Simulation summary

Formula & Functional & Remark & Result \\
\hline
HfO2(010) (Pbca) covered by ZrO2(001) (P4_2/nmc) & r2SCAN+rVV10 & - & work per unit area to separate the interface into two free surfaces 3.76 J/m^2; shortest nearest-neighbour distance across the interface 2.00 Å; interface dipole potential -0.00308 eV \\
AgGaSe2(110) (I-42d) covered by MgGeAs2(110) (I-42d), coincidence cell 3 & r2SCAN+rVV10 & - & reversible work per unit area to separate the interface into two free surfaces 0.70 J/m^2; smallest atom-to-atom distance between the two slabs 2.39 Å; interface dipole energy -0.23 eV \\
Hf(0001) deposited on InTaO4(010) (wolframite structure) & r2SCAN+rVV10 & this method failed its lab check & reversible work per unit area to separate the interface into two free surfaces 3.29 J/m^2; adhesion energy W_ad (capped at twice the metal's surface energy) 3.29 J/m^2; wetting angle 59 deg \\
BiScO3(010) (Cc) covered by BaZrO3(110) (Pm-3m) & r2SCAN+rVV10 & - & work per unit area to separate the interface into two free surfaces 2.23 J/m^2; shortest nearest-neighbour distance across the interface 2.01 Å \\
GeSe(001) (Pnma) covered by Al(110) (Fm-3m), coincidence cell 3 & r2SCAN+rVV10 & this method failed a lab check: work of separation & work per unit area to separate the interface into two free surfaces 0.850 J/m^2 \\
Fm-3m PbS(111) on R-3m GaGeTe(0001) & r2SCAN+rVV10 & - & work per unit area to separate the interface into two free surfaces 0.250 J/m^2; shortest nearest-neighbour distance across the interface 3.76 Å; interface dipole potential -0.157 eV \\
ZrGeO4(001) (I4_1/a) covered by Sc4C3(100) (I-43d) & r2SCAN+rVV10 & - & work per unit area to separate the interface into two free surfaces 2.19 J/m^2; shortest nearest-neighbour distance across the interface 1.87 Å; interface dipole potential -1.57 eV \\
P21/c Pb2O3(10-1) on Fm-3m CaS(100) & r2SCAN+rVV10 & - & work per unit area to separate the interface into two free surfaces 0.694 J/m^2; shortest nearest-neighbour distance across the interface 2.27 Å; interface dipole potential 0.434 eV \\
WSe2(0001) (P6_3/mmc) covered by MgNb2O6(100) (Pbcn) & r2SCAN+rVV10 & - & work per unit area to separate the interface into two free surfaces 0.467 J/m^2; shortest nearest-neighbour distance across the interface 2.66 Å; interface dipole potential -0.00538 eV \\
Sc2O3(100) (Ia-3) covered by Mo2N(001) (I4_1/amd) & r2SCAN+rVV10 & this method failed a lab check: work of separation & work per unit area to separate the interface into two free surfaces 1.63 J/m^2 \\
VN(100) (Fm-3m) covered by Cu(100) (Fm-3m) & r2SCAN+rVV10 & - & work per unit area to separate the interface into two free surfaces 1.86 J/m^2; shortest nearest-neighbour distance across the interface 2.07 Å; ΔΦ (film relative to the substrate) 0.896 eV \\
Hf5Al3N(0001) (P6_3/mcm) covered by Cd(0001) (P6_3/mmc) & r2SCAN+rVV10 & - & work per unit area to separate the interface into two free surfaces 2.43 J/m^2; shortest nearest-neighbour distance across the interface 2.57 Å; ΔΦ (film relative to the substrate) 0.80 eV \\
WSe2(0001) (P6_3/mmc) covered by CaO(100) (Fm-3m) & r2SCAN+rVV10 & - & work per unit area to separate the interface into two free surfaces 0.390 J/m^2; shortest nearest-neighbour distance across the interface 3.20 Å; interface dipole potential -0.237 eV \\
ZnS(110) (F-43m) covered by TiSb2(112) (I4/mcm) & r2SCAN+rVV10 & this method failed a lab check: work of separation & work per unit area to separate the interface into two free surfaces 0.806 J/m^2 \\
Mo3Ge(111) (Pm-3n) covered by Pt2Ge3(100) (Pnma) & r2SCAN+rVV10 & - & work per unit area to separate the interface into two free surfaces 4.20 J/m^2; shortest nearest-neighbour distance across the interface 2.50 Å \\
SrGd2O4(001) (Pnma) covered by CaF2(111) (Fm-3m) & r2SCAN+rVV10 & - & work per unit area to separate the interface into two free surfaces 1.06 J/m^2; shortest nearest-neighbour distance across the interface 2.24 Å; interface dipole potential -0.18 eV \\
Al2Ge2O7(100) (C2/c) covered by ScGe(001) (Cmcm) & r2SCAN+rVV10 & this method failed a lab check: work of separation & work per unit area to separate the interface into two free surfaces 1.86 J/m^2 \\
W2C(111) (Pbcn) covered by Mo2C(111) (Pbcn) & r2SCAN+rVV10 & - & work per unit area to separate the interface into two free surfaces 6.91 J/m^2; shortest nearest-neighbour distance across the interface 2.09 Å; ΔΦ (film relative to the substrate) -0.304 eV \\
K(110) on CeO2(111) (fluorite structure) & r2SCAN+rVV10 & this method failed a lab check: a work of adhesion's change between two substrates & reversible work per unit area to separate the interface into two free surfaces 1.03 J/m^2; adhesion energy W_ad (capped at twice the metal's surface energy) 0.26 J/m^2; wetting angle 0 deg \\
Ca4Bi2O(001) (I4/mmm) covered by YN(100) (Fm-3m) & r2SCAN+rVV10 & - & work per unit area to separate the interface into two free surfaces 0.89 J/m^2; shortest nearest-neighbour distance across the interface 2.49 Å; interface dipole potential -1.04 eV \\
TiAl(110) (P4/mmm) covered by Ir(110) (Fm-3m) & r2SCAN+rVV10 & - & work per unit area to separate the interface into two free surfaces 5.74 J/m^2; shortest nearest-neighbour distance across the interface 2.36 Å; ΔΦ (film relative to the substrate) 0.843 eV \\
TeO2(100) (P4_12_12) covered by Ta2N(0001) (P-31m) & r2SCAN+rVV10 & this method failed a lab check: work of separation & work per unit area to separate the interface into two free surfaces 5.49 J/m^2 \\
InSb(110) (F-43m) covered by ZrSe3(001) (P2_1/m) & r2SCAN+rVV10 & - & work per unit area to separate the interface into two free surfaces 0.20 J/m^2; shortest nearest-neighbour distance across the interface 2.70 Å; interface dipole potential 0.94 eV \\
InSb(110) (F-43m) covered by LaOF(100) (P4/nmm) & r2SCAN+rVV10 & - & work per unit area to separate the interface into two free surfaces 0.40 J/m^2; shortest nearest-neighbour distance across the interface 2.10 Å; interface dipole potential -1.52 eV \\
I-4 ZnIn2Te4(100) on P-4m2 AlInP2(001) [zincblende (100)] & r2SCAN+rVV10 & - & work per unit area to separate the interface into two free surfaces 0.394 J/m^2; shortest nearest-neighbour distance across the interface 2.49 Å; interface dipole potential 0.520 eV \\
NdS(100) (Fm-3m) covered by V3Sn(110) (Pm-3n) & r2SCAN+rVV10 & - & work per unit area to separate the interface into two free surfaces 2.58 J/m^2; shortest nearest-neighbour distance across the interface 2.33 Å; ΔΦ (film relative to the substrate) 1.37 eV \\
P21/c La2Si2O7(011) on Pca21 Bi2MoO6(100) & r2SCAN+rVV10 & - & work per unit area to separate the interface into two free surfaces 1.19 J/m^2; shortest nearest-neighbour distance across the interface 2.11 Å; interface dipole potential -1.63 eV \\
Ni(001) on Zr-ended SrZrO3(010) (orthorhombic perovskite structure) & r2SCAN+rVV10 & this method failed a lab check: a work of adhesion's change between two substrates & reversible work per unit area to separate the interface into two free surfaces 1.76 J/m^2; adhesion energy W_ad (capped at twice the metal's surface energy) 1.76 J/m^2; wetting angle 113 deg \\
Cu3Au(111) deposited on MgCO3(10−14) (calcite structure) & r2SCAN+rVV10 & this method failed a lab check: a work of adhesion's change between two substrates & reversible work per unit area to separate the interface into two free surfaces 0.50 J/m^2; adhesion energy W_ad (capped at twice the metal's surface energy) 0.50 J/m^2; wetting angle 134 deg \\
TlSbTe2(10-14) (R-3m) covered by ZrN(100) (Fm-3m) & r2SCAN+rVV10 & this method failed a lab check: work of separation & work per unit area to separate the interface into two free surfaces 1.44 J/m^2 \\
TbAs(100) (Fm-3m) covered by PtTe2(0001) (P-3m1) & r2SCAN+rVV10 & - & work per unit area to separate the interface into two free surfaces 0.55 J/m^2; shortest nearest-neighbour distance across the interface 3.21 Å; ΔΦ (film relative to the substrate) 0.51 eV \\
Ba4As2O(001) (I4/mmm) covered by VB(111) (Cmcm) & r2SCAN+rVV10 & this method failed a lab check: work of separation & work per unit area to separate the interface into two free surfaces 1.05 J/m^2 \\